DFT results

| crystal | symmetry | method | remark | net magnetic moment [μB per formula unit] |
|---|---|---|---|---|
| MnBeGeSiAs4 | I-4 | BEEF-vdW | another spin order may be lower | 4.96 |
| AgCuZnAlSe4 | I-4 | r2SCAN | - | 0.00 |
| GeTi | Pnma | r2SCAN | - | 0.00 |
| AsCsH₂Zn₂ | P3̄m1 | r²SCAN+rVV10 | - | 0.00 |
| Sc₃Se₅Y₂ | P3m1 | r2SCAN | - | 0.00 |
| CaCl₆Pa | R3̄ | r²SCAN+rVV10 | - | 1.00 |
| AlGeMn₂Rh₄ | P4/mmm | r2SCAN | - | 9.19 |
| S₃SeVW | P3m1 | LDA | another spin order may be lower | 0.65 |
| Br₆K₂U | Fm3̄m | PBEsol+U | another spin order may be lower | 2.00 |
| Na3Si3N5 | P-1 | r2SCAN | - | 0.00 |
| CoFe₂Ni | P4/mmm | PBEsol | - | 7.10 |
| Ir₃NiU₂ | P6₃/mmc | r2SCAN | - | 3.65 |
| HgTi | P4/nmm | MN15-L | other calculations of this phase find no net moment | 2.24 |
| Bi₂F₈Fe | C2/m | revPBE0 | other calculations of this phase find no net moment | 4.00 |
| TaTe₃ | Cmcm | r²SCAN+D4 | - | 0.00 |
| CuO₈S₂Zn | C2/m | r2SCAN | other calculations of this phase find no net moment | 1.00 |
| A15 AuV₃ | - | r2SCAN | - | 0.00 |
| cubic double perovskite Ba₂BiO₆Y | - | r²SCAN+rVV10 | - | 0.00 |
| EuPPd | P6₃/mmc | HSE12 | - | 6.95 |
| Co₇Ir | Fm3̄m | r²SCAN+SOC | - | 14.08 |
| iron(II) perrhenate (FeRe₂O₈) | P2₁ | r²SCAN+U | the magnetic order is undecided | 0.00 |
| AlCMn₃ | Pm3̄m | PBEsol | other calculations of this phase find no net moment | 3.74 |
| CoFe | R3̄m | PBEsol | doubtful | 3.77 |
| Au₂Cs₂S₄Sn | Fddd | r2SCAN | - | 0.00 |